## brownmillerite-type Al2Ca2O5
r2SCAN meta-GGA results
modulus of rigidity: 85.5 GPa
modulus of elasticity: 217 GPa
Poisson ratio: 0.27
volumetric mass density: 3.50 g/cc
bulk modulus: 155 GPa
universal elastic anisotropy (AU): 0.43
expt.: density = 3480 kg/m³ (orthorhombic, prepared at 2500 MPa, X-ray density)

## Pd2Ca2As (Immm)
r2SCAN meta-GGA results
modulus of rigidity: 30.7 GPa
modulus of elasticity: 81.4 GPa
Poisson ratio: 0.33
volumetric mass density: 5.86 g/cc
bulk modulus: 75.9 GPa
universal elastic anisotropy (AU): 2.3

## Li2Cu3Si (R-3m)
r2SCAN meta-GGA results
modulus of rigidity: 47 GPa
modulus of elasticity: 119 GPa

## Ca6SeS5 (C2/m)
r2SCAN meta-GGA results
modulus of rigidity: 41.8 GPa
modulus of elasticity: 102 GPa
Poisson ratio: 0.22
volumetric mass density: 2.81 g/cc
bulk modulus: 59.6 GPa
universal elastic anisotropy (AU): 0.24